DFT results

Q: What does PET-OMAD-S (machine-learned potential) give for Re2GaC (P6_3/mmc, no. 194)?
A: The unit-cell volume (8 atoms) is 98.12 Å³ and the volume per atom is 12.27 Å³.